{"compound": "YScSi2O7", "space_group": "C2", "system": "temperature: 600 K", "method": "DFT-r2SCAN", "lattice thermal conductivity along the a axis [W m-1 K-1]": 4.3, "κ_L,b [W m-1 K-1]": 3.2, "LTC along the c-axis [W m-1 K-1]": 3.9}
{"compound": "CaPdPtAl5", "space_group": "Imm2", "method": "DFT-r2SCAN", "reflectance dip wavelength [nm]": 570, "R_min at the reflectivity dip [%]": 55}